HSE run on monoclinic HfO2 (P21/c), Ti on Hf's site next to interstitial Li finished: net spin moment (charge +2) = 1 μB, net spin moment (charge +1) = 0 μB, net spin moment (charge 0) = 1 μB, net spin moment (charge -1) = 2 μB